PBEsol predicts that Ca₂TiGeAs₄ [I4̄] has a volume of the conventional unit cell of 390.2 Å³ and a number of formula units Z of 2. MACE-MPA-0+D3(BJ) (machine-learned potential) gives BiNbO₄ [P4̄m2] a unit-cell volume of 73.43 Å³ and a number of atoms in the cell of 6. r2SCAN gives KPu(PO₄)₂ [C2/m] a unit cell volume (24 atoms) of 382.1 Å³ and a volume per atom of 15.92 Å³. r2SCAN+rVV10 gives Zn₃HfPN₅ [Cm] a volume of the conventional unit cell of 1324 Å³ and a number of atoms in the cell of 120. r2SCAN gives HfZrSi4 [I-4m2] a unit cell volume of 395.3 Å³ and a number of formula units Z of 4. r2SCAN gives Cs₅Sr₂Bi₃ [I4/mmm] a unit cell volume (20 atoms) of 1029 Å³. r2SCAN gives GaIn4P4As [R3m] a unit-cell volume (hexagonal axes, 30 atoms) of 755.4 Å³ and a volume per atom of 25.18 Å³. r2SCAN+U predicts that LiMn₄O₅ [P2] has a unit-cell volume of 244.6 Å³ and a number of atoms in the cell of 20. r2SCAN predicts that La₂Pt₃Si [Pmm2] has a unit cell volume of 134.3 Å³ and a number of atoms in the cell of 6. r2SCANh gives AlRe₃O₁₂ [C2/c] a unit cell volume of 2322 Å³ and a number of formula units Z of 8. SevenNet-0 (machine-learned potential) gives TaPbSe2 [P-6m2] a unit cell volume (4 atoms) of 99.78 Å³. r2SCAN predicts that LiRuO₃ [R3c] has a volume of the conventional unit cell (hexagonal axes, Z = 6) of 288.3 Å³. HSE06+D3(BJ) predicts that Cu₂Te₃ [R3̄m] has a unit cell volume (hexagonal axes, Z = 3) of 312.6 Å³. r2SCAN+rVV10 predicts that AlTaWO₇ [Pnna] has a unit cell volume (Z = 4) of 422.8 Å³. rSCAN predicts that zinc-blende GaAs has a unit cell volume of 183.3 Å³, a number of atoms in the cell of 8 and a volume per atom of 22.91 Å³. rev-vdW-DF2 gives Li₄Mg₄As₃P [P4̄3m] a cell volume (12 atoms) of 232.1 Å³.